DFT results

FKMoNiO4 (C2/c, no. 15) / r2SCAN / unit cell volume (Z = 4) 460.5 Å³ / volume per atom 14.39 Å³
RaFe2Bi2 (I4/mmm) / PBEsol / cell volume (10 atoms) 253.7 Å³ / volume per atom 25.37 Å³
GaMgRh (P-62m, no. 189) / BLYP / cell volume (Z = 3) 156.4 Å³
MgPtSn (P6_3mc, no. 186) / r2SCAN / unit cell volume 120.1 Å³ / number of atoms in the cell 6
BiNa2SeTe3Y (Pm, no. 6) / r2SCAN / conventional cell volume 247.6 Å³ / number of formula units Z 1 / volume per atom 30.95 Å³
Al4GaSb5 (Imm2, no. 44) / PET-MAD-S 1.6 (machine-learned potential) / unit-cell volume 588.6 Å³ / number of formula units Z 2
N6Nb2TaV3 (P-6, no. 174) / TPSS / unit-cell volume 128.4 Å³ / number of formula units Z 1
wurtzite tin monocarbide / MACE-MPA-0 (machine-learned potential) / cell volume V (Z = 2) 65.23 Å³